First-principles data

At the r²SCAN+U level, Fr2V3O8 (space group P4bm, tetragonal) shows a nearest-neighbour V–O distance of 1.60 Å and a nearest-neighbour Fr–O distance of 3.01 Å. According to PET-OMat-S (machine-learned potential), B20 NiSi (space group P2_13, cubic) (+2.4% [111] uniaxial strain) has a total energy per atom referenced to zero strain of 2.655 meV per atom and an axial stress under uniaxial loading (tensile positive) of 3.087 GPa.